Calculated properties

| formula | space group | method | result |
|---|---|---|---|
| Hg$_3$PI$_3$ | Pm, No. 6 | PET-OMAD-S (machine-learned potential) | cell volume V (7 atoms) 247.2 Å³ |
| Cd$_2$STe | P3m1, No. 156 | DFT (PBEsol) | unit-cell volume 117.2 Å³; number of formula units Z 1 |